Computed values

Crystal; Space group; Case; Functional; Remark; Result
Ba4In2Te2Se5; P4/mbm; Mg on In's site; r2SCAN+rVV10 with HSE06 band edges; further charges may be stable; "ZPL energy for electron capture by the 0 charge state 2.26 eV; structural relaxation energy after a defect of charge 0 captures an electron 0.46 eV; mean energy of the phonons coupled to electron capture by a center of charge 0 15 meV; S (Huang–Rhys, lower bound) for e⁻ capture at q = 0 29.5; classical electron capture barrier ΔE_b (initial charge 0) 1.78 eV; PL band maximum ħω_max for radiative capture of a CBM electron in charge state 0 1.80 eV"
tetragonal Hf2ZrPt4Sb4; I-42m; O_Sb defect, direct coordinates 0 0.5 0, Wyckoff symbol 4c; r2SCAN with HSE06 band edges; further charges may be stable; "ZPL energy for electron capture by the 0 charge state 0.79 eV; structural relaxation energy after a defect of charge 0 captures an electron 0.05 eV; PL band maximum ħω_max for radiative capture of a CBM electron in charge state 0 0.74 eV; emission FWHM at 300 K for electron capture in charge state 0 0.11 eV"
Sr2Pt(OH)8; P21/c; Li on Sr's site; r2SCAN with HSE06 band edges; further charges may be stable; "ZPL energy for electron capture by the 0 charge state 3.07 eV; structural relaxation energy after a defect of charge 0 captures an electron 1.10 eV; mean energy of the phonons coupled to electron capture by a center of charge 0 98 meV; S (Huang–Rhys, lower bound) for e⁻ capture at q = 0 11.2; classical electron capture barrier ΔE_b (initial charge 0) 0.88 eV; PL band maximum ħω_max for radiative capture of a CBM electron in charge state 0 1.97 eV"
rhombohedral Ba2MgB6O12; R-3; Cr_Mg defect; r2SCAN with HSE06 band edges; further charges may be stable; "no-phonon line energy for hole trapping by the defect in charge state 0 4.82 eV; E_rel (h⁺ capture at q = 0) 1.90 eV; average phonon energy for hole capture in charge state 0 69 meV; lower bound to the Huang-Rhys S factor for hole capture at a centre in charge state 0 27.3; emission peak energy for radiative hole capture in charge state 0 2.92 eV"
monoclinic Ba2LaTaO6; P21/c; Ba_La defect; r2SCAN with HSE06 band edges; further charges may be stable; "ZPL energy for electron capture by the 0 charge state 3.98 eV; structural relaxation energy after a defect of charge 0 captures an electron 1.44 eV; mean energy of the phonons coupled to electron capture by a center of charge 0 51 meV; classical electron capture barrier ΔE_b (initial charge 0) 1.12 eV; PL band maximum ħω_max for radiative capture of a CBM electron in charge state 0 2.54 eV; emission FWHM at 300 K for electron capture in charge state 0 0.73 eV"
rhombohedral indium monosulfide (InS); R3m; N_S defect, Wyck. 3a, frac. coords. 0 0 0.29; r2SCAN+rVV10 with HSE06 band edges; -; "ZPL energy for electron capture by the 0 charge state 0.95 eV; structural relaxation energy after a defect of charge 0 captures an electron 0.18 eV; mean energy of the phonons coupled to electron capture by a center of charge 0 25 meV; S (Huang–Rhys, lower bound) for e⁻ capture at q = 0 7.2; classical electron capture barrier ΔE_b (initial charge 0) 0.86 eV; PL band maximum ħω_max for radiative capture of a CBM electron in charge state 0 0.78 eV"
hexagonal SrZr6O2F22; P63mc; Nb_Zr defect, direct coordinates 0.17 0.83 0.38, Wyckoff symbol 6c; r2SCAN with HSE06 band edges; The perfect crystal gains by a distortion that a defect or a carrier set off in another calculation, so it is probably unstable at 0 K, and these numbers are for the undistorted form; "no-phonon line energy for hole trapping by the defect in charge state 0 4.34 eV; E_rel (h⁺ capture at q = 0) 1.32 eV; average phonon energy for hole capture in charge state 0 68 meV; lower bound to the Huang-Rhys S factor for hole capture at a centre in charge state 0 19.4; emission peak energy for radiative hole capture in charge state 0 3.02 eV"
orthorhombic magnesium orthosilicate (Mg2SiO4); Cmc21; N_O defect, Wyck. 4a, frac. coords. 0 0.01 0.25; r2SCAN with HSE06 band edges; further charges may be stable; "ZPL energy for electron capture by the 0 charge state 4.21 eV; structural relaxation energy after a defect of charge 0 captures an electron 1.77 eV; mean energy of the phonons coupled to electron capture by a center of charge 0 78 meV; S (Huang–Rhys, lower bound) for e⁻ capture at q = 0 22.6; PL band maximum ħω_max for radiative capture of a CBM electron in charge state 0 2.44 eV"